Calculated properties

Cs3Li2SnI9 in No. 164, 119Sn Mössbauer effect / r2SCAN+rVV10 / isomeric shift of Sn referred to CaSnO3 or SnO2 1.52 mm/s / quadrupole splitting (QS) at the Sn site -0.02 mm/s / principal component of the electric field gradient at the tin site 0.24 ×10²¹ V/m² / electric field gradient asymmetry η at the tin nucleus 0.00
Na3Pu3SnS8 in No. 166, 119Sn Mössbauer effect / r2SCAN meta-GGA / isomeric shift of Sn referred to CaSnO3 or SnO2 1.40 mm/s / quadrupole splitting (QS) at the Sn site 0.11 mm/s / principal component of the electric field gradient at the tin site -1.32 ×10²¹ V/m² / electric field gradient asymmetry η at the tin nucleus 0.00
Sm2NiSnO6 in No. 14, 119Sn Mössbauer effect / r2SCAN meta-GGA / isomeric shift of Sn referred to CaSnO3 or SnO2 0.19 mm/s / quadrupole splitting (QS) at the Sn site 0.21 mm/s / principal component of the electric field gradient at the tin site -2.29 ×10²¹ V/m² / electric field gradient asymmetry η at the tin nucleus 0.75
LaCu2Sn2 in I4/mmm, 119Sn Mössbauer spectrum / r2SCAN meta-GGA / isomeric shift of Sn referred to CaSnO3 or SnO2 1.75 mm/s / quadrupole splitting (QS) at the Sn site -1.00 mm/s / principal component of the electric field gradient at the tin site 12.0 ×10²¹ V/m² / electric field gradient asymmetry η at the tin nucleus 0.00
K2Au2SnS4 in No. 2, 119Sn Mössbauer effect / r2SCAN+rVV10 / isomeric shift of Sn referred to CaSnO3 or SnO2 1.40 mm/s / quadrupole splitting (QS) at the Sn site 0.37 mm/s / principal component of the electric field gradient at the tin site -4.22 ×10²¹ V/m² / electric field gradient asymmetry η at the tin nucleus 0.64
CuSnTeO6 in C2/c, 119Sn Mössbauer spectrum / r2SCAN meta-GGA / isomeric shift of Sn referred to CaSnO3 or SnO2 0.18 mm/s / quadrupole splitting (QS) at the Sn site -1.01 mm/s / principal component of the electric field gradient at the tin site 10.7 ×10²¹ V/m² / electric field gradient asymmetry η at the tin nucleus 0.96
Li2CdSnSe4 in No. 33, 119Sn Mössbauer effect / r2SCAN+rVV10 / isomeric shift of Sn referred to CaSnO3 or SnO2 1.51 mm/s / quadrupole splitting (QS) at the Sn site -0.09 mm/s / principal component of the electric field gradient at the tin site 0.96 ×10²¹ V/m² / electric field gradient asymmetry η at the tin nucleus 0.86
SrCa2Sn in No. 63, 119Sn Mössbauer effect / r2SCAN meta-GGA / isomeric shift of Sn referred to CaSnO3 or SnO2 1.86 mm/s / electric field gradient asymmetry η at the tin nucleus 0.92